TaWMoP3 in R3 by DFT (PBEsol) -> lowest optical phonon at the zone centre (negative if imaginary) 151.3 cm⁻¹, resistivity from phonons at 300 K (in the basal plane) 19.38 μΩ cm, resistivity from phonons at 300 K (along c) 9.912 μΩ cm, electron-phonon coupling constant λ 0.323, electrons' mean free path at 300 K 7.665 nm
Mo2Cr3Fe in R-3m by HSE06 hybrid DFT -> lowest optical phonon at the zone centre (negative if imaginary) 103.0 cm⁻¹
ScPdCu in I4mm by DFT (PBEsol) -> lowest optical phonon at the zone centre (negative if imaginary) 142.4 cm⁻¹
CsRbV2P4 in F-43m by PET-MAD-S 1.6 (machine-learned potential) -> lowest optical phonon at the zone centre (negative if imaginary) 25.63 cm⁻¹
palladium silicide in P-62m by DFT (PBEsol) -> lowest optical phonon at the zone centre (negative if imaginary) 49.03 cm⁻¹
HfPdAl2 in P4/mmm, using the HfPdGa2 cell parameters by r2SCAN meta-GGA -> lowest optical phonon at the zone centre (negative if imaginary) 113.3 cm⁻¹, resistivity from phonons at 300 K (in the basal plane) 11.86 μΩ cm, resistivity from phonons at 300 K (along c) 13.68 μΩ cm, electron-phonon coupling constant λ 0.312, electrons' mean free path at 300 K 10.39 nm
InGa4PSb4 in R3m by PET-OMat-S (machine-learned potential) -> lowest optical phonon at the zone centre (negative if imaginary) 28.89 cm⁻¹
BaYCuSe3 in Cmcm by DFT (PBEsol) -> lowest optical phonon at the zone centre (negative if imaginary) 47.45 cm⁻¹, mean lattice thermal conductivity at 300 K 2.091 W/(m K), mean lattice thermal conductivity at 300 K with a single isotope of each element 2.110 W/(m K)
Mn3HgSe2Te2 in P3m1 by PET-OMat-S (machine-learned potential) (remark: not the ground state) -> lowest optical phonon at the zone centre (negative if imaginary) 21.23 cm⁻¹
In2GaP2As in I-4m2, (001)-plane biaxial strain: +3% by r2SCAN meta-GGA -> lowest optical phonon at the zone centre (negative if imaginary) 55.05 cm⁻¹, mean lattice thermal conductivity at 300 K 20.48 W/(m K), lattice thermal conductivity across the c axis at 300 K 22.88 W/(m K), mean lattice thermal conductivity at 300 K with a single isotope of each element 20.60 W/(m K)
germylsodium in R3m by DFT (PBEsol) -> lowest optical phonon at the zone centre (negative if imaginary) -53.85 cm⁻¹
VMoO2 in R-3m by HSE06 hybrid DFT -> lowest optical phonon at the zone centre (negative if imaginary) 151.9 cm⁻¹
Hf2WTiSi4 in Pmm2 by MACE-MPA-0 (machine-learned potential) (remark: doubtful: it relaxed to a cell whose proportions differ from the given one's by over 8%) -> lowest optical phonon at the zone centre (negative if imaginary) 57.71 cm⁻¹
La2ZrO2 in I4/mmm by HSE06 hybrid DFT -> lowest optical phonon at the zone centre (negative if imaginary) 59.36 cm⁻¹
LaRhGe3 in I4mm, using the LaCoGe3 cell parameters by PET-OMAD-S (machine-learned potential) -> lowest optical phonon at the zone centre (negative if imaginary) 94.76 cm⁻¹
Mg2HgZnS4 in R3m by DFT (PBEsol) -> lowest optical phonon at the zone centre (negative if imaginary) 26.62 cm⁻¹
Ca2Ta2O7 in Fd-3m, at 2.5 GPa by r2SCAN meta-GGA -> lowest optical phonon at the zone centre (negative if imaginary) 54.70 cm⁻¹, mean electronic relative permittivity 4.485, long-wavelength refractive index (mean over directions) 2.118, birefringence (extraordinary less ordinary index) 0.000
Ag2Cu5 in I4/mmm by DFT (PBEsol) -> lowest optical phonon at the zone centre (negative if imaginary) 73.75 cm⁻¹
SrLaAsS in R3m by r2SCAN meta-GGA -> lowest optical phonon at the zone centre (negative if imaginary) 95.20 cm⁻¹, mean electronic relative permittivity 7.525, long-wavelength refractive index (mean over directions) 2.743
moganite (silica), (010)-plane biaxial strain: +1.5% by DFT (PBEsol) -> lowest optical phonon at the zone centre (negative if imaginary) 50.74 cm⁻¹, mean electronic relative permittivity 2.415, long-wavelength refractive index (mean over directions) 1.554 [measured: unstrained SiO2 (phase not stated): electronic permittivity 2.3 (from n squared); unstrained SiO2 (quartz, P3121): refractive index 1.552 (single crystal, at 515 nm)]
HfPtSSe3 in Pm by rVV10 -> lowest optical phonon at the zone centre (negative if imaginary) 62.18 cm⁻¹
Y2Ag2Ga in Cmmm, using the Y2Cu2Ga cell parameters by MACE-MPA-0 (machine-learned potential) -> lowest optical phonon at the zone centre (negative if imaginary) 56.69 cm⁻¹
CsLiTeCl6 in P312 by DFT (PBEsol) -> lowest optical phonon at the zone centre (negative if imaginary) 39.03 cm⁻¹, mean electronic relative permittivity 3.087, long-wavelength refractive index (mean over directions) 1.757, birefringence (extraordinary less ordinary index) -0.129
La2Sc3P4As in Imm2 by DFT (PBEsol) -> lowest optical phonon at the zone centre (negative if imaginary) 54.85 cm⁻¹